Simulation summary

r²SCAN run on Nb₂Co₂InBi [I4̄2d] finished: compression modulus = 156 GPa
r²SCAN run on Al₄NP₂As [P4̄m2] finished: lowest zone-center optical phonon frequency (negative if imaginary) = 96.34 cm^-1, orientation-averaged phonon thermal conductivity at 300 K = 24.54 W m⁻¹ K⁻¹, phonon thermal conductivity κph in the plane normal to c at 300 K = 28.66 W m⁻¹ K⁻¹, mean phonon thermal conductivity κph at 300 K, excluding phonon-isotope scattering = 24.54 W m⁻¹ K⁻¹
r²SCAN+U run on Ba₂CrO₄ [P2₁/c], temp. 300 K finished: median mean free path of heat-carrying phonons = 4.3 nm, median group speed of heat-conducting phonon modes = 2.0 km/s, median phonon lifetime (heat-carrying modes) = 2.1 ps
r²SCAN run on Ca₅Mg₃ [Cmmm] finished: formation energy per atom = 0.0 eV atom⁻¹
r²SCAN+rVV10 run on Rb₃Sc₂UTe₆ [C2/m] finished: net spin moment = 0.2 μ_B/atom
r²SCAN+rVV10 run on amorphous 75ZrO₂·25La₂O₃ (remark: a learned potential made the glass; this method failed its lab check; its conductivities tend to be low) finished: κAF at 300 K = 0.840 W m⁻¹ K⁻¹, thermal diffusivity at 300 K = 0.364 mm²/s
r²SCAN run on In₂GaAlS₆ [C2/c] finished: static dielectric constant κ = 11
r²SCAN0 run on LaSc₇In₈F₄₈ [R3̄] finished: crystallographic density Dx = 3.65 g/cm3, decomposition energy (negative if stable) = 19 meV/atom
r²SCAN+rVV10 run on film of AgMg(110) on wurtzite-type BeO(101̄0) (remark: this method failed a lab check: a work of adhesion's change between two substrates) finished: interfacial cleavage energy = 0.96 J/m^2, work of adhesion (capped at twice the metal surface energy) = 0.96 J/m^2, wetting angle θ = 97 deg
r²SCAN run on SrAg₂Al₂ [I4/mmm] finished: strontium 4d density of states at the Fermi energy per eV per strontium atom = 0.62, silver 4d density of states at the Fermi energy per eV per silver atom = 0.067, aluminum 3p density of states at the Fermi energy per eV per aluminum atom = 0.64
HSE06 run on SrGaAlSe₄(100) surface [P4/nbm], film thickness 11.5 Å finished: calculated band gap = 3.1 eV
r²SCAN with HSE06 band edges run on W5Si3 on Ge(111) finished: φBn = 0.587 eV, φBp = 0.0658 eV
r²SCAN shifted to the HSE06 gap run on calcium metagermanate (CaGeO₃) [C2/c] finished: threshold energy for direct absorption of 1 per micrometer = 5.19 eV, calculated onset–gap separation (E_onset − E_gap) = 0.24 eV, threshold energy for direct absorption of 10 per micrometer = 6.20 eV, α_dir(589 nm) = 0.00 per μm, ideal solar cell efficiency for a 0.5 μm thick absorber with direct absorption only = 0.0 %
r²SCAN run on gold (Au) [Fm3̄m] finished: shear modulus G = 19 GPa, tensile modulus = 53 GPa; vs expt.: shear modulus = 28.5 GPa (fcc), Young's modulus = 79 GPa (annealed)
r²SCAN run on CuAgAu [P21/m] finished: volume = 15 A^3/atom
HSE06 run on Sr₃Lu₂O₆ [I4/mmm] finished: electronic part of the relative permittivity (εel) = 3.46, n = 1.86, refractive index anisotropy (Δn) = 0.022, R (below Eg) = 0.090, electronic polarizability = 19.3 Å³ per formula unit